{"formula": "a-Y2O3", "case": "Al_i defect", "xc": "HSE06 hybrid DFT", "remark": "this method missed its lab check; a learned potential made the glass", "standard deviation over sites of the vertical charge transition level above the VBM, charge +2 to +3 [eV]": 0.50, "standard deviation over sites of the vertical charge transition level above the VBM, charge +1 to +2 [eV]": 0.16}
{"formula": "a-Si2N2O", "case": "Ni_Si defect", "xc": "HSE06 hybrid DFT", "remark": "this method missed its lab check in oxides; a learned potential made the glass", "standard deviation over sites of the vertical charge transition level above the VBM, charge 0 to -1 [eV]": 0.95, "standard deviation over sites of the vertical charge transition level above the VBM, charge -1 to -2 [eV]": 0.76, "standard deviation over sites of the vertical charge transition level above the VBM, charge -2 to -1 [eV]": 0.63}
{"formula": "amorphous ZnSnO3", "case": "O vacancy", "xc": "HSE06 hybrid DFT", "remark": "this method missed its lab check; a learned potential made the glass; only 2 of 6 sites gave a value", "standard deviation over sites of the vertical charge transition level above the VBM, charge -2 to -1 [eV]": 0.17}
{"formula": "a-Al2O3", "case": "Li_Al defect", "xc": "HSE06 hybrid DFT", "remark": "this method missed its lab check; a learned potential made the glass", "standard deviation over sites of the vertical charge transition level above the VBM, charge -1 to -2 [eV]": 0.48}
{"formula": "a-Al2SiO5", "case": "In_Al defect", "xc": "HSE06 hybrid DFT", "remark": "this method missed its lab check; a learned potential made the glass; HSE06 spreads holes too much in silica; only 2 of 6 sites gave a value", "standard deviation over sites of the vertical charge transition level above the VBM, charge +1 to 0 [eV]": 0.36}
{"formula": "a-Nb2O5", "case": "Cu_i defect", "xc": "HSE06 hybrid DFT", "remark": "this method missed its lab check; a learned potential made the glass", "standard deviation over sites of the vertical charge transition level above the VBM, charge +3 to +2 [eV]": 0.20, "standard deviation over sites of the vertical charge transition level above the VBM, charge +2 to +1 [eV]": 0.42, "standard deviation over sites of the vertical charge transition level above the VBM, charge +1 to +2 [eV]": 0.26}
{"formula": "a-Hf2Si2N2O5", "case": "B_Si defect", "xc": "HSE06 hybrid DFT", "remark": "this method missed its lab check in oxides; a learned potential made the glass", "standard deviation over sites of the vertical charge transition level above the VBM, charge 0 to -1 [eV]": 0.27}
{"formula": "a-SiO2", "case": "Ce_Si defect", "xc": "HSE06 hybrid DFT", "remark": "this method missed its lab check; a learned potential made the glass; HSE06 spreads holes too much in silica", "standard deviation over sites of the vertical charge transition level above the VBM, charge +1 to 0 [eV]": 0.42, "standard deviation over sites of the vertical charge transition level above the VBM, charge 0 to -1 [eV]": 0.17, "standard deviation over sites of the vertical charge transition level above the VBM, charge -1 to 0 [eV]": 0.19}
{"formula": "a-InGaZnO4", "case": "Au_i defect", "xc": "HSE06 hybrid DFT", "remark": "this method missed its lab check; a learned potential made the glass; only 2 of 6 sites gave a value", "standard deviation over sites of the vertical charge transition level above the VBM, charge +3 to +2 [eV]": 0.05, "standard deviation over sites of the vertical charge transition level above the VBM, charge +1 to +2 [eV]": 0.11}
{"formula": "amorphous Si3N4", "case": "interstitial Ca", "xc": "HSE06 hybrid DFT", "remark": "this method missed its lab check in oxides; a learned potential made the glass; only 2 of 6 sites gave a value", "standard deviation over sites of the vertical charge transition level above the VBM, charge 0 to +1 [eV]": 0.12}
{"formula": "a-La2O3", "case": "Cr_La defect", "xc": "HSE06 hybrid DFT", "remark": "this method missed its lab check; a learned potential made the glass; only 3 of 6 sites gave a value; often inside a band", "standard deviation over sites of the vertical charge transition level above the VBM, charge +2 to +3 [eV]": 0.08}
{"formula": "amorphous Ga2O3", "case": "interstitial O", "xc": "HSE06 hybrid DFT", "remark": "this method missed its lab check; a learned potential made the glass; only 3 of 6 sites gave a value", "standard deviation over sites of the vertical charge transition level above the VBM, charge 0 to +1 [eV]": 0.24}
{"formula": "a-La2Si2O7", "case": "Zr_La defect", "xc": "HSE06 hybrid DFT", "remark": "this method missed its lab check; a learned potential made the glass", "standard deviation over sites of the vertical charge transition level above the VBM, charge 0 to +1 [eV]": 0.62}
{"formula": "a-Al3NO3", "case": "Al_i defect", "xc": "HSE06 hybrid DFT", "remark": "this method missed its lab check in oxides; a learned potential made the glass; only 3 of 6 sites gave a value", "standard deviation over sites of the vertical charge transition level above the VBM, charge +2 to +1 [eV]": 0.86}
{"formula": "a-WO3", "case": "Cl_O defect", "xc": "HSE06 hybrid DFT", "remark": "this method missed its lab check; a learned potential made the glass", "standard deviation over sites of the vertical charge transition level above the VBM, charge 0 to +1 [eV]": 0.07}
{"formula": "a-Ta2O5", "case": "N_O defect", "xc": "HSE06 hybrid DFT", "remark": "this method missed its lab check; a learned potential made the glass", "standard deviation over sites of the vertical charge transition level above the VBM, charge 0 to +1 [eV]": 0.28, "standard deviation over sites of the vertical charge transition level above the VBM, charge 0 to -1 [eV]": 0.28, "standard deviation over sites of the vertical charge transition level above the VBM, charge -1 to 0 [eV]": 0.21}